Computed values

AgCu2Cl4 (I-4)
functional: PET-OMat-S (machine-learned potential)
elastic constant C44: 8.95 GPa
Poisson's ratio (Hill average): 0.319
longitudinal speed of sound in a polycrystal: 2.359 km/s
transverse speed of sound in a polycrystal: 1.216 km/s
elastic Debye temperature: 139.1 K

AuI₂K₃ (I4/mmm, no. 139)
functional: PET-MAD-S 1.6 (machine-learned potential)
elastic constant C44: 3.73 GPa
Poisson's ratio (Hill average): 0.266
longitudinal speed of sound in a polycrystal: 2.364 km/s
transverse speed of sound in a polycrystal: 1.336 km/s
elastic Debye temperature: 127.3 K

AgBaCuSb₂ (P4/nmm, no. 129)
functional: PET-OMat-S (machine-learned potential)
elastic constant C44: 27.44 GPa
Poisson's ratio (Hill average): 0.315
longitudinal speed of sound in a polycrystal: 3.416 km/s
transverse speed of sound in a polycrystal: 1.775 km/s
elastic Debye temperature: 200.6 K

Co₃MoSi₄ (R3, no. 146)
functional: GFN1-xTB (tight binding)
elastic constant C44: 22.95 GPa
Poisson's ratio (Hill average): 0.425
longitudinal speed of sound in a polycrystal: 5.287 km/s
transverse speed of sound in a polycrystal: 1.905 km/s
elastic Debye temperature: 273.7 K

AuGe₂LaMg (I4̄m2, no. 119)
functional: PET-MAD-S 1.6 (machine-learned potential)
elastic constant C44: 36.46 GPa
Poisson's ratio (Hill average): 0.283
longitudinal speed of sound in a polycrystal: 4.004 km/s
transverse speed of sound in a polycrystal: 2.201 km/s
elastic Debye temperature: 264.1 K

NbPd (P4/nmm)
functional: DFT-PBEsol
elastic constant C44: 93.19 GPa
Drude plasma energy (mean over directions): 5.163 eV
Drude plasma energy (in the basal plane): 5.559 eV
Drude plasma energy (along c): 4.264 eV
resistivity times mean free path, ρλ (mean over directions): 9.622 10⁻¹⁶ Ω m²
resistivity times mean free path, ρλ (in the basal plane): 8.243 10⁻¹⁶ Ω m²

AuNbTi₂ (Fm3̄m, no. 225)
functional: DFT-HSE06
elastic constant C44: 47.47 GPa
Poisson's ratio (Hill average): 0.335
longitudinal speed of sound in a polycrystal: 4.978 km/s
transverse speed of sound in a polycrystal: 2.481 km/s
elastic Debye temperature: 326.2 K

Ge₂V₂Y (I4/mmm, no. 139)
functional: SevenNet-0 (machine-learned potential)
elastic constant C44: 31.99 GPa
Poisson's ratio (Hill average): 0.433

AsO₃Sc (R3m, no. 160)
functional: PET-MAD-S 1.6 (machine-learned potential)
elastic constant C44: 24.88 GPa
Poisson's ratio (Hill average): 0.338
longitudinal speed of sound in a polycrystal: 5.968 km/s
transverse speed of sound in a polycrystal: 2.951 km/s
elastic Debye temperature: 404.4 K

Ba₃MnO₄ (R3̄c, no. 167)
functional: rigid-ion Morse (force field)
remark: doubtful: it relaxed to a cell whose proportions differ from the given one's by over 8%
elastic constant C44: 24.16 GPa
Poisson's ratio (Hill average): 0.283
longitudinal speed of sound in a polycrystal: 4.087 km/s
transverse speed of sound in a polycrystal: 2.248 km/s
elastic Debye temperature: 278.2 K

Al₄CuNiRu₆ (P3m1, no. 156)
functional: PET-OMat-S (machine-learned potential)
elastic constant C44: 55.58 GPa
Poisson's ratio (Hill average): 0.314
longitudinal speed of sound in a polycrystal: 5.909 km/s
transverse speed of sound in a polycrystal: 3.079 km/s
elastic Debye temperature: 426.7 K

Ti3Nb3CN5 (P3m1)
functional: MACE-MPA-0 (machine-learned potential)
elastic constant C44: 169.2 GPa
Poisson's ratio (Hill average): 0.301
longitudinal speed of sound in a polycrystal: 8.315 km/s
transverse speed of sound in a polycrystal: 4.440 km/s
elastic Debye temperature: 677.3 K

AuNiPt₄ (P4/mmm, no. 123)
functional: EAM (force field)
elastic constant C44: 53.75 GPa
Poisson's ratio (Hill average): 0.398
longitudinal speed of sound in a polycrystal: 3.779 km/s
transverse speed of sound in a polycrystal: 1.554 km/s
elastic Debye temperature: 214.0 K

Ge₂LaMgZn₂ (P3̄m1, no. 164)
functional: SevenNet-l3i5 (machine-learned potential)
elastic constant C44: 22.46 GPa
Poisson's ratio (Hill average): 0.360
longitudinal speed of sound in a polycrystal: 3.748 km/s
transverse speed of sound in a polycrystal: 1.752 km/s
elastic Debye temperature: 216.0 K

GeKSb (P6₃mc, no. 186)
functional: MACE-MPA-0 (machine-learned potential)
elastic constant C44: 14.47 GPa
Poisson's ratio (Hill average): 0.275
longitudinal speed of sound in a polycrystal: 3.653 km/s
transverse speed of sound in a polycrystal: 2.037 km/s
elastic Debye temperature: 212.4 K

Al₄Ge₃O₁₄Si (R3̄m, no. 166)
functional: MACE-MPA-0 (machine-learned potential)
elastic constant C44: 130.4 GPa
Poisson's ratio (Hill average): 0.367
longitudinal speed of sound in a polycrystal: 8.090 km/s
transverse speed of sound in a polycrystal: 3.711 km/s
elastic Debye temperature: 593.8 K

AgAu₂Ca₃In₃ (P6̄2m, no. 189)
functional: PET-OMAD-S (machine-learned potential)
elastic constant C44: 35.34 GPa
Poisson's ratio (Hill average): 0.326
longitudinal speed of sound in a polycrystal: 3.362 km/s
transverse speed of sound in a polycrystal: 1.708 km/s
elastic Debye temperature: 199.9 K

Br₂Li₂ORb₂ (I4/mmm, no. 139)
functional: MACE-MPA-0 (machine-learned potential)
elastic constant C44: 7.27 GPa
Poisson's ratio (Hill average): 0.278

K2PI5 (I4mm)
functional: SevenNet-l3i5 (machine-learned potential)
elastic constant C44: 4.65 GPa
Poisson's ratio (Hill average): 0.291
longitudinal speed of sound in a polycrystal: 2.100 km/s
transverse speed of sound in a polycrystal: 1.140 km/s
elastic Debye temperature: 107.3 K

cadmium selenide (CdSe) (P6₃/mmc, no. 194), input structure in space group C2/m
functional: rev-vdW-DF2
elastic constant C44: 14.79 GPa
energy relative to the NiAs type structure: -12.12 meV/atom
Poisson's ratio (Hill average): 0.386
experiment: CdSe (P63mc): Poisson's ratio 0.37

C₃Ge₅NbSi₇ (R3m, no. 160)
functional: PET-MAD-S 1.6 (machine-learned potential)
elastic constant C44: 42.38 GPa
Poisson's ratio (Hill average): 0.295
longitudinal speed of sound in a polycrystal: 6.509 km/s
transverse speed of sound in a polycrystal: 3.511 km/s
elastic Debye temperature: 451.3 K

AuLa₂Rh (R3m, no. 160)
functional: PET-MAD-S 1.6 (machine-learned potential)
elastic constant C44: 22.11 GPa
Poisson's ratio (Hill average): 0.396
longitudinal speed of sound in a polycrystal: 2.990 km/s
transverse speed of sound in a polycrystal: 1.240 km/s
elastic Debye temperature: 138.5 K

Ge₃Pb (R3̄m, no. 166)
functional: MACE-MPA-0 (machine-learned potential)
elastic constant C44: 11.46 GPa
Poisson's ratio (Hill average): 0.339
longitudinal speed of sound in a polycrystal: 3.317 km/s
transverse speed of sound in a polycrystal: 1.637 km/s
elastic Debye temperature: 180.8 K

Al₃CuNb₂ (R3̄m, no. 166)
functional: N12
elastic constant C44: 148.3 GPa
Poisson's ratio (Hill average): 0.149
longitudinal speed of sound in a polycrystal: 7.632 km/s
transverse speed of sound in a polycrystal: 4.901 km/s
elastic Debye temperature: 654.4 K

Ta2VAlN2 (P4/nmm)
functional: PET-MAD-S 1.6 (machine-learned potential)
elastic constant C44: 116.0 GPa
Poisson's ratio (Hill average): 0.288
longitudinal speed of sound in a polycrystal: 6.053 km/s
transverse speed of sound in a polycrystal: 3.304 km/s
elastic Debye temperature: 482.0 K

AgPt₅Ta₂ (P4/mmm, no. 123)
functional: SevenNet-0 (machine-learned potential)
elastic constant C44: 71.28 GPa
Poisson's ratio (Hill average): 0.412
longitudinal speed of sound in a polycrystal: 4.098 km/s
transverse speed of sound in a polycrystal: 1.584 km/s
elastic Debye temperature: 211.8 K

ordered PbS₀.₈Se₀.₂ (R3m, no. 160)
functional: DFT-PBEsol
elastic constant C44: 14.05 GPa